Computed values

compound; symmetry; case; theory; result
ordered HfSb0.5As0.25P0.25; P-3m1, #164; -; r2SCAN; "a-axis lattice constant 3.853 Å; cell length c 13.13 Å; mass density 10.46 g/cm^3; ⟨d_NN⟩ 2.692 Å"
CoUS3; Pnma, #62; -; r2SCAN; "elastic constant C11 120 GPa; elastic constant C12 70.4 GPa; elastic constant C13 59.5 GPa; elastic constant C22 171 GPa; elastic constant C23 63.0 GPa; elastic constant C33 98.9 GPa"
PmErIn2Te4; P2/m, #10; -; r2SCAN+rVV10; "first-neighbor distance r(Er–Te) 3.07 Å; first-neighbor distance r(Pm–Te) 3.14 Å; first-neighbor distance r(In–Te) 3.34 Å"
ordered Ga0.25Al0.75Sb; P-43m, #215; at 300 K; r2SCAN+rVV10; "κ_lat 41 W m⁻¹ K⁻¹; isotopically pure lattice thermal conductivity 42 W m⁻¹ K⁻¹; lattice thermal conductivity of a polycrystal with 100 nm grains 10 W m⁻¹ K⁻¹; lattice thermal diffusivity 32 mm²/s; volumetric heat capacity at constant volume 1.31 MJ/(m³ K); heat-capacity-weighted relative anharmonic linewidth (% of phonon frequency) 0.33"
ordered Mg0.5Hg0.5SnAs2; I-4, #82; -; HSE06; "computed direct band gap 0.45 eV; computed E_g (with SOC) 0.34 eV; computed lowest direct energy gap with spin–orbit effects 0.34 eV"
Fm-3m Tl2PtCl6(100) on Fm-3m PbSe(100); -; -; r2SCAN+rVV10 with HSE06 band edges; hole barrier from Tl2PtCl6 into PbSe -2.29 eV
PrCu2Si2; I4/mmm, #139; -; r2SCAN; "high-frequency edge of the phonon DOS 391 cm⁻¹; arithmetic mean of the phonon frequencies 202 cm⁻¹; Debye temperature θ_D from the average phonon frequency 387 K; largest phonon band gap 97 cm⁻¹; zero-point vibrational energy 37.6 meV atom⁻¹; heat capacity per unit mass at constant volume and 298 K 0.351 J/g·K"
wurtzite zinc oxide; -; Co substituting for Zn (CoZn); HSE06; "charge-state transition level (+/0) referenced to the VBM 0.99 eV; charge-state transition level (+/0) under the CBM 1.54 eV"